Formula  Space group  Method  Result
orthorhombic PtRh5Ni6  Immm  r2SCAN meta-GGA  worst-axis resistivity scaling figure of merit ρ0 × λ 7.02 ×10⁻¹⁶ Ω m²; current spin polarization 23 %
ScZrAuZn  Pmm2  r2SCAN meta-GGA  worst-axis resistivity scaling figure of merit ρ0 × λ 41.6 ×10⁻¹⁶ Ω m²
orthorhombic Zn2Au  Cmcm  r2SCAN meta-GGA  worst-axis resistivity scaling figure of merit ρ0 × λ 11.0 ×10⁻¹⁶ Ω m²
orthorhombic PtMg4Y  Pmma  r2SCAN meta-GGA  worst-axis resistivity scaling figure of merit ρ0 × λ 30.5 ×10⁻¹⁶ Ω m²
orthorhombic ordered Hf0.5Ti0.5W7  Cmmm  r2SCAN meta-GGA  worst-axis resistivity scaling figure of merit ρ0 × λ 12.8 ×10⁻¹⁶ Ω m²
Ba3PdZn3  C2/m  r2SCAN meta-GGA  worst-axis resistivity scaling figure of merit ρ0 × λ 42.7 ×10⁻¹⁶ Ω m²
PdAu2Zn7  P3m1  r2SCAN meta-GGA  worst-axis resistivity scaling figure of merit ρ0 × λ 13.1 ×10⁻¹⁶ Ω m²
trigonal Ga6Ti10N  P-31m  r2SCAN meta-GGA  worst-axis resistivity scaling figure of merit ρ0 × λ 26.3 ×10⁻¹⁶ Ω m²; current spin polarization -1 %
monoclinic BiSr2BaO6  P21/c  r2SCAN meta-GGA  worst-axis resistivity scaling figure of merit ρ0 × λ 184 ×10⁻¹⁶ Ω m²; current spin polarization -99 %
monoclinic Rh6BSb2  C2/m  r2SCAN meta-GGA  worst-axis resistivity scaling figure of merit ρ0 × λ 20.4 ×10⁻¹⁶ Ω m²
BaYbCdSbP  Cmc21  r²SCAN+rVV10  worst-axis resistivity scaling figure of merit ρ0 × λ 832 ×10⁻¹⁶ Ω m²
tetragonal Ni2Nb3  I4/mmm  r2SCAN meta-GGA  worst-axis resistivity scaling figure of merit ρ0 × λ 18.8 ×10⁻¹⁶ Ω m²
tetragonal TaHf4N4  I4/m  r2SCAN meta-GGA  worst-axis resistivity scaling figure of merit ρ0 × λ 33.1 ×10⁻¹⁶ Ω m²
Sc3Ag2Al  Cmmm  r2SCAN meta-GGA  worst-axis resistivity scaling figure of merit ρ0 × λ 14.5 ×10⁻¹⁶ Ω m²
orthorhombic Au2Ca3Ge  Cmmm  r2SCAN meta-GGA  worst-axis resistivity scaling figure of merit ρ0 × λ 26.9 ×10⁻¹⁶ Ω m²
Ba4RhSe  C2/m  r²SCAN+rVV10  worst-axis resistivity scaling figure of merit ρ0 × λ 66.7 ×10⁻¹⁶ Ω m²; current spin polarization -21 %
Ba2PtZn3Ga4  P-4m2  r2SCAN meta-GGA  worst-axis resistivity scaling figure of merit ρ0 × λ 35.5 ×10⁻¹⁶ Ω m²
monoclinic RuMg2Si2  C2/m  r2SCAN meta-GGA  worst-axis resistivity scaling figure of merit ρ0 × λ 26.0 ×10⁻¹⁶ Ω m²
TaNb4W4  I4/mmm  r2SCAN meta-GGA  worst-axis resistivity scaling figure of merit ρ0 × λ 10.0 ×10⁻¹⁶ Ω m²
rhombohedral Sb3Te  R-3m  r²SCAN+rVV10  worst-axis resistivity scaling figure of merit ρ0 × λ 8.21 ×10⁻¹⁶ Ω m²
SrAg3In6  P21/m  r2SCAN meta-GGA  worst-axis resistivity scaling figure of merit ρ0 × λ 30.9 ×10⁻¹⁶ Ω m²
monoclinic La6GeS5  C2/m  r²SCAN+rVV10  worst-axis resistivity scaling figure of merit ρ0 × λ 18.6 ×10⁻¹⁶ Ω m²
orthorhombic Sn2GaZn2Ag7  Cmmm  r2SCAN meta-GGA  worst-axis resistivity scaling figure of merit ρ0 × λ 14.7 ×10⁻¹⁶ Ω m²
Sr4Ge5Si2  P2/m  r2SCAN meta-GGA  worst-axis resistivity scaling figure of merit ρ0 × λ 32.3 ×10⁻¹⁶ Ω m²
tetragonal ZnNiSc2C  P4/mmm  r2SCAN meta-GGA  worst-axis resistivity scaling figure of merit ρ0 × λ 17.0 ×10⁻¹⁶ Ω m²
tetragonal Mg12Pr  I4/mmm  r2SCAN meta-GGA  worst-axis resistivity scaling figure of merit ρ0 × λ 27.9 ×10⁻¹⁶ Ω m²
trigonal Al2Ir2Si  P-3m1  r2SCAN meta-GGA  worst-axis resistivity scaling figure of merit ρ0 × λ 19.4 ×10⁻¹⁶ Ω m²
W2MoMn5B2  P4/mbm  r2SCAN meta-GGA  worst-axis resistivity scaling figure of merit ρ0 × λ 31.5 ×10⁻¹⁶ Ω m²
orthorhombic Mg3SrBa3  Cmmm  r2SCAN meta-GGA  worst-axis resistivity scaling figure of merit ρ0 × λ 42.7 ×10⁻¹⁶ Ω m²
monoclinic Zn2Mg5  C2/c  r2SCAN meta-GGA  worst-axis resistivity scaling figure of merit ρ0 × λ 17.1 ×10⁻¹⁶ Ω m²
tetragonal InPd14Y  P4/mmm  r2SCAN meta-GGA  worst-axis resistivity scaling figure of merit ρ0 × λ 15.6 ×10⁻¹⁶ Ω m²
orthorhombic InTi2B2  Cmmm  r2SCAN meta-GGA  worst-axis resistivity scaling figure of merit ρ0 × λ 21.4 ×10⁻¹⁶ Ω m²